DFT results

α-praseodymium metaborate, at 600 K | r²SCAN | cutoff frequency for 50% of the phonon heat transport: 102 cm^-1 | cutoff frequency for 90% of the phonon heat transport: 768 cm^-1
monoclinic SrSiN2 [P21/c], at 600 K | r²SCAN | cutoff frequency for 50% of the phonon heat transport: 126 cm^-1 | cutoff frequency for 90% of the phonon heat transport: 663 cm^-1
monoclinic Ge2SiAs3 [C2/m], at 600 K | r²SCAN+rVV10 | cutoff frequency for 50% of the phonon heat transport: 52 cm^-1 | cutoff frequency for 90% of the phonon heat transport: 111 cm^-1
PbAlIO6 [P312], at 600 K | r²SCAN | cutoff frequency for 50% of the phonon heat transport: 90 cm^-1 | cutoff frequency for 90% of the phonon heat transport: 362 cm^-1
orthorhombic TaCuAg2S4 [Pmn21], at 300 K | r²SCAN | cutoff frequency for 50% of the phonon heat transport: 22 cm^-1 | cutoff frequency for 90% of the phonon heat transport: 94 cm^-1
monoclinic UCr2Cs2Se6 [C2/m], at 600 K | r²SCAN+rVV10 | cutoff frequency for 50% of the phonon heat transport: 30 cm^-1 | cutoff frequency for 90% of the phonon heat transport: 103 cm^-1
brownmillerite FeMnCa2O5, at 300 K | r²SCAN+U | cutoff frequency for 50% of the phonon heat transport: 69 cm^-1 | cutoff frequency for 90% of the phonon heat transport: 242 cm^-1
monoclinic TiMn2S4 [Cm], at 300 K | r²SCAN | cutoff frequency for 50% of the phonon heat transport: 54 cm^-1 | cutoff frequency for 90% of the phonon heat transport: 146 cm^-1
PrAlO3 [R-3c], at 600 K | r²SCAN | cutoff frequency for 50% of the phonon heat transport: 228 cm^-1 | cutoff frequency for 90% of the phonon heat transport: 533 cm^-1
cubic Al5AuS8 [F-43m], at 600 K | r²SCAN | cutoff frequency for 50% of the phonon heat transport: 129 cm^-1 | cutoff frequency for 90% of the phonon heat transport: 241 cm^-1
GeV2O6 [P-1], at 600 K | r²SCAN+U | cutoff frequency for 50% of the phonon heat transport: 103 cm^-1 | cutoff frequency for 90% of the phonon heat transport: 328 cm^-1
CsAc3F10 [Fm-3m], at 300 K | r²SCAN | cutoff frequency for 50% of the phonon heat transport: 31 cm^-1 | cutoff frequency for 90% of the phonon heat transport: 105 cm^-1
TaRhGe [F-43m], at 600 K | r²SCAN | cutoff frequency for 50% of the phonon heat transport: 77 cm^-1 | cutoff frequency for 90% of the phonon heat transport: 162 cm^-1
orthorhombic Hf3O3N2 [Cmcm], at 300 K | r²SCAN | cutoff frequency for 50% of the phonon heat transport: 59 cm^-1 | cutoff frequency for 90% of the phonon heat transport: 167 cm^-1
tetragonal BeZn3O4 [I-42m], at 600 K | r²SCAN | cutoff frequency for 50% of the phonon heat transport: 70 cm^-1 | cutoff frequency for 90% of the phonon heat transport: 157 cm^-1
rhombohedral Al8Mn5, at 300 K | r²SCAN | cutoff frequency for 50% of the phonon heat transport: 62 cm^-1 | cutoff frequency for 90% of the phonon heat transport: 148 cm^-1